Calculated properties

Q: What does r2SCAN+rVV10 give for Sn2Sb2Te5 (P-3m1)?
A: The monolayer electron affinity χ is 4.84 eV, the geometric thickness of one layer (without vdW radii) is 15.14 angstrom, the layer strain upon isolation from the bulk is -0.5 %, the bulk layer spacing d is 18.01 angstrom and the min. interlayer contact length is 3.92 angstrom.

Q: What does r2SCAN+rVV10 give for lead monoselenide (I4/mmm, no. 139)?
A: The monolayer electron affinity χ is 2.94 eV, the geometric thickness of one layer (without vdW radii) is 2.83 angstrom, the layer strain upon isolation from the bulk is 0.3 %, the bulk layer spacing d is 6.54 angstrom and the min. interlayer contact length is 3.68 angstrom.

Task: estimate the r2SCAN+rVV10 result for BiAlO3 (R-3).
Answer: monolayer electron affinity χ 0.66 eV, geometric thickness of one layer (without vdW radii) 4.10 angstrom, layer strain upon isolation from the bulk -0.4 %, bulk layer spacing d 6.57 angstrom and min. interlayer contact length 3.80 angstrom

Q: What does r2SCAN+rVV10 give for uranium difluoride dioxide (R-3m, no. 166)?
A: The monolayer electron affinity χ is 6.40 eV, the geometric thickness of one layer (without vdW radii) is 3.50 angstrom, the layer strain upon isolation from the bulk is 0.0 %, the bulk layer spacing d is 5.00 angstrom and the min. interlayer contact length is 2.86 angstrom.

Q: What does r2SCAN+rVV10 give for tantalum dioxide bromide (Cmcm, no. 63)?
A: The monolayer electron affinity χ is 5.30 eV, the geometric thickness of one layer (without vdW radii) is 6.94 angstrom, the layer strain upon isolation from the bulk is 0.0 %, the bulk layer spacing d is 9.69 angstrom and the min. interlayer contact length is 3.83 angstrom.

Q: What does r2SCAN+rVV10 give for PbAc2I2 (R-3m, no. 166)?
A: The monolayer electron affinity χ is 3.83 eV, the geometric thickness of one layer (without vdW radii) is 7.72 angstrom, the layer strain upon isolation from the bulk is 0.0 %, the bulk layer spacing d is 10.95 angstrom and the min. interlayer contact length is 4.28 angstrom.

Q: What does r2SCAN+rVV10 give for platinum ditelluride (P63mc, no. 186)?
A: The monolayer electron affinity χ is 4.12 eV, the geometric thickness of one layer (without vdW radii) is 2.81 angstrom, the layer strain upon isolation from the bulk is -0.9 %, the bulk layer spacing d is 5.74 angstrom and the min. interlayer contact length is 3.75 angstrom.